Calculated properties

Ba4ZnHgAsP3 (P1) by SevenNet-0 (machine-learned potential) => unit cell volume 650.9 Å³, number of formula units Z 2, volume per atom 32.55 Å³
Ta4O (C2/m) by DFT (PBEsol) => unit cell volume (Z = 2) 152.2 Å³, volume per atom 15.22 Å³
MnCo2Pd9 (P4/mmm) by r2SCAN meta-GGA => unit cell volume 173.3 Å³, number of atoms in the cell 12
AgCdGaTe3 (Cm) by r2SCAN meta-GGA => unit cell volume 387.4 Å³, number of formula units Z 2
ScVAl2Sb2 (F222) by DFT (PBEsol) => unit cell volume (Z = 4) 446.2 Å³
antifluorite Li2S (Fm-3m) by MACE-MPA-0 (machine-learned potential) => unit cell volume (12 atoms) 188.2 Å³
MgZn2Se3 (P3m1) by DFT (PBEsol) => unit cell volume 141.8 Å³, number of formula units Z 1
LiAgCrO4 (I-4) by DFT (PBEsol) => unit cell volume 200.0 Å³, number of formula units Z 2
Pt2GaSn (Pnma) by r2SCAN meta-GGA => unit cell volume (Z = 4) 292.0 Å³, volume per atom 18.25 Å³
Fe2CrAl (P4mm) by r2SCAN meta-GGA => unit cell volume (4 atoms) 49.44 Å³
Ca2Au2Bi (P4/mbm) by r²SCAN+rVV10 => unit cell volume 245.6 Å³, number of formula units Z 2
Bi2Te2Se (R-3m) by SevenNet-0+D3(BJ) (machine-learned potential) => unit cell volume (hexagonal axes) 474.9 Å³, number of formula units Z 3, volume per atom 31.66 Å³